DFT results

Q: What does r2SCAN give for Ca₃Th₂ZrP₆ [No. 12]?
A: The electron effective mass along [010] is 0.23 m_e, the effective mass mn* for electrons 9° away from [101] is 0.24 m_e and the effective mass mn* for electrons 9° away from [101̄] is 0.34 m_e.

Q: What does r2SCAN+rVV10 give for Rb₂TiCl₄F₂ [No. 12]?
A: The electron effective mass along [010] is 2.7 m_e, the effective electron mass at 2° to the ab-plane normal is 2.8 m_e and the effective mass mn* for electrons 2° away from the a axis is 42 m_e.

Q: What does r2SCAN+rVV10 give for C₁₁H₁₃N₃O₉Zn [No. 2]?
A: The effective mass mn* for electrons 7° away from the a axis is 3.5 m_e and the effective electron mass at 8° to the ab-plane normal is 13 m_e.

Task: estimate the r2SCAN result for K2Pd(CN)4 [P21/c].
Answer: electron mass parallel to the a-axis 1.0 m_e and electron effective mass along [010] 3.0 m_e

Q: What does r2SCAN+rVV10 give for NbIBr₃ [No. 71]?
A: The electron m* (∥ c) is 2.2 m_e, the electron mass parallel to the a-axis is 2.2 m_e and the electron effective mass along [010] is 3.0 m_e.

Q: What does r2SCAN give for RbHSeO₄ (rubidium hydrogen selenate) [No. 1]?
A: The electron mass parallel to the a-axis is 0.61 m_e, the effective electron mass at 12° to the ab-plane normal is 0.67 m_e and the electron effective mass m* along a direction tilted 10° from the reciprocal axis b* is 0.69 m_e.

Q: What does r2SCAN+U give for Mn₆O₇F₅ [No. 5]?
A: The electron effective mass along [010] is 1.2 m_e and the effective mass mn* for electrons 2° away from [101] is 18 m_e.

Q: What does r2SCAN give for Sr₄MgSi₂N₆ [No. 70]?
A: The electron mass parallel to the a-axis is 0.34 m_e, the electron effective mass along [010] is 0.41 m_e and the electron m* (∥ c) is 0.44 m_e.

Q: What does r2SCAN give for LiAgSnCl₆ [No. 163]?
A: The conduction-band effective mass parallel to the ab plane is 0.63 m_e and the electron m* (∥ c) is 0.60 m_e.

Task: estimate the r2SCAN+U result for V₄O₃F₉ [No. 1].
Answer: effective mass mn* for electrons 16° away from [11̄1̄] 10 m_e, effective mass mn* for electrons 26° away from [111̄] 14 m_e and effective mass mn* for electrons 28° away from [11̄1] 49 m_e

Task: estimate the r2SCAN+rVV10 result for RbAtBr₄ [No. 15].
Answer: me* at 3° from the (100) plane normal 1.5 m_e, electron effective mass along [010] 2.0 m_e and effective electron mass at 3° to the c direction 3.4 m_e

Task: estimate the r2SCAN+rVV10 result for C₆H₂N₁₀O₁₀ [No. 14].
Answer: electron m* (∥ c) 6.1 m_e and electron effective mass along [010] 16 m_e

Task: estimate the r2SCAN result for BaSrAm₂O₆ [No. 11].
Answer: electron effective mass along [010] 3.7 m_e, effective electron mass at 21° to the ab-plane normal 4.6 m_e and effective mass mn* for electrons 21° away from the a axis 4.9 m_e

Task: estimate the r2SCAN result for Zr₂ON₂ [No. 1].
Answer: effective mass mn* for electrons 4° away from [110] 0.62 m_e, effective mass mn* for electrons 9° away from [11̄0] 0.76 m_e and effective electron mass at 9° to the ab-plane normal 0.78 m_e

Q: What does r2SCAN+U+rVV10 give for KMnFe₂Br₈ [No. 1]?
A: The effective mass mn* for electrons 7° away from [11̄0] is 2.4 m_e and the effective mass mn* for electrons 7° away from [110] is 16 m_e.

Q: What does r2SCAN+rVV10 give for TlCdI₃ (thallium cadmium triiodide) [No. 62]?
A: The electron m* (∥ c) is 0.32 m_e, the electron mass parallel to the a-axis is 0.65 m_e and the electron effective mass along [010] is 1.5 m_e.